First-principles data

When Fe$_{2}$MnGa (P4/mmm, #123) is calculated with r2SCAN meta-GGA, the energy above the hull (EAH) is 30 meV/atom, the cohesive energy per atom is 3.96 eV per atom, the total DOS at the Fermi energy is 0.57 per eV per atom, the bare Sommerfeld coefficient is 5.36 mJ/(mol K²) and the density is 7.78 g/cm³.